Computed values

We ran r2SCAN with HSE06 band edges on Pb on Bi's site in rhombohedral BiAlO3 (R3c) (in the growth that favours it most) (remark: further charges may be stable) and found that its formation energy with Fermi level at valence band top (charge 0) is 1.22 eV and its formation energy with Fermi level at valence band top (charge -1) is 2.37 eV.
When tetragonal Bi₂Sr₇F₁₀ (#139) is calculated with r²SCAN, the density is 5.28 g/cm³, the energy above competing phases is 0 meV/atom, the cohesive energy is 4.92 eV/atom and the states at Fermi level is 0.07 per eV per atom.
When triclinic Mo₃MnK₄O₁₂ (#2) is calculated with HSE, the calculated least direct gap is 3.92 eV.
When hexagonal AuCuSr (#187) is calculated with r²SCAN, the permittivity at 633 nm (ε1) is -4.5 and the permittivity at 633 nm (ε2) is 12.
When hexagonal IrScAs (#189) is calculated with r²SCAN, the electrons per atom (filled shells, Sc 3d) is 2.0, the band centre from the Fermi level (filled shells, Sc 3d) is -2.80 eV, the electrons per atom (filled shells, Ir 5d) is 8.0, the band centre from the Fermi level (filled shells, Ir 5d) is -3.43 eV, the electrons per atom (filled shells, As 4s) is 1.5 and the band centre from the Fermi level (filled shells, As 4s) is -12.83 eV.
When P63mc MoN(11-20) on P42/mnm MnF2(101) is calculated with r2SCAN+rVV10 (remark: this method failed a lab check: work of separation), the work of separation is 1.79 J/m².
We ran r2SCAN+SOC on electron transport in cubic SnCa₂ (remark: The undoped crystal's own electrons and holes change the coefficient by 10 μV/K or more up to 10¹⁹ per cm³ at 900 K, and the second set's often at heavier doping and lower temperature too. Those values hang on the gap, and on giving electrons and holes the same relaxation time. r2SCAN usually makes a gap too narrow. HSE06 gives these bands a gap of 0.93 eV) and found that its Seebeck coefficient at 600 K (doping 1e+18 per cm³) is -572 μV/K, its Seebeck coefficient at 600 K (doping 1e+19 per cm³) is -382 μV/K, its Seebeck coefficient at 600 K (doping 1e+20 per cm³) is -196 μV/K and its Seebeck coefficient at 600 K (doping 1e+21 per cm³) is -68 μV/K.
When monoclinic In₇Au₄Y₃ (#12) is calculated with r²SCAN, the volume is 23 Å³ per atom.